crystal  space group  case  method  result
Au5Pt3  P2/m, monoclinic  -  r2SCAN  Pt 5d contribution to N(E_F) in states per eV per Pt atom 0.61; Au 5d contribution to N(E_F) in states per eV per Au atom 0.095
CdInSbTe  R3m, rhombohedral  -  r²SCAN+rVV10  Cd–Sb nearest-neighbor distance 2.79 Å; In–Sb nearest-neighbor distance 2.81 Å; Cd–Te nearest-neighbor distance 2.85 Å
AlVO4 (aluminum vanadate)  F-43m, cubic  -  PBEsol  incompressibility 97 GPa
CaF8LiPu  C2, monoclinic  -  r2SCAN  V/N 13 Å³ per atom
Li10P2Se12Si  P42mc, tetragonal  uniaxial strain ∥ [100]: +1%  r²SCAN+D3(BJ)  theoretical minimum direct energy gap 1.893 eV
BrCGd2  P63/mmc, hexagonal  -  r2SCAN  EFG V_zz (Gd) 10.2 ×10²¹ V/m²; Gd quadrupolar asymmetry parameter η_Q 0.00; absolute value of eQV_zz/h at the gadolinium nucleus 312 MHz; highest Gd NQR frequency 156 MHz; EFG V_zz (C) 0.52 ×10²¹ V/m²; C quadrupolar asymmetry parameter η_Q 0.00
Co2Li3NiO6  C2/m, monoclinic  -  HSE06  theoretical direct band gap 1.87 eV
Ca2PdZn4Ge3  P-4m2  -  HSE06  theoretical energy band gap 0.0 eV